Calculated properties

Hf3TiN4 (P4/mmm, tetragonal) by mBEEF → cell volume (8 atoms) 87.42 Å³
VSbO5 (C2/c, monoclinic) by r2SCAN+U → unit cell volume 385.6 Å³, number of formula units Z 4
BaMg3Si2 (C2/m, monoclinic) by r2SCAN → unit cell volume (36 atoms) 867.6 Å³, volume per atom 24.10 Å³
Ti3Rh9Pt6H2 (C2, monoclinic) by r2SCAN → unit-cell volume (40 atoms) 532.4 Å³
InGa3Sb4 (P-4m2, tetragonal) by PBEsol → unit cell volume 240.7 Å³, number of formula units Z 1, volume per atom 30.08 Å³
Cs3RbCu2P2 (Pm, monoclinic) by PBEsol → unit-cell volume 244.4 Å³, number of formula units Z 1
NbB3 (C2/c, monoclinic) by r2SCAN → volume of the unit cell (32 atoms) 276.8 Å³
Al4AsP3 (P-43m) by PBEsol → volume of the unit cell (8 atoms) 168.4 Å³
M-type LuTaO4 by PBE → unit cell volume (Z = 4) 293.6 Å³
VWAs8 (C2, monoclinic) by PBEsol → cell volume V (Z = 2) 382.8 Å³
HfTiO4 (P2_1/c, monoclinic) by PBE → unit-cell volume 140.0 Å³, number of atoms in the cell 12
TaNbCl6Br2 (C2, monoclinic) by rev-vdW-DF2 → cell volume V 510.0 Å³, number of formula units Z 2